DFT results

r2SCAN meta-GGA gives monoclinic Ag$_{4}$Se$_{2}$S [#12] an average imaginary part of the interband relative permittivity (800–2500 nm) of 6.0.
r2SCAN meta-GGA predicts that orthorhombic LaSc$_{2}$Ga$_{4}$ [#71] has an average imaginary part of the interband relative permittivity (800–2500 nm) of 26.
r2SCAN meta-GGA predicts that SmGa2 [P6/mmm] has an average imaginary part of the interband relative permittivity (800–2500 nm) of 11.
r2SCAN meta-GGA gives orthorhombic ScMoB$_{3}$ [#63] an average imaginary part of the interband relative permittivity (800–2500 nm) of 36.
r2SCAN meta-GGA predicts that ScPd4Sb [C2/m] has an average imaginary part of the interband relative permittivity (800–2500 nm) of 24.
r²SCAN+rVV10 gives Ba8Rh3Pt [R-3m] an average imaginary part of the interband relative permittivity (800–2500 nm) of 13.
r2SCAN meta-GGA predicts that orthorhombic ErPt$_{2}$Si [#62] has an average imaginary part of the interband relative permittivity (800–2500 nm) of 23.
r2SCAN meta-GGA predicts that orthorhombic DyNiSi$_{2}$ [#63] has an average imaginary part of the interband relative permittivity (800–2500 nm) of 20.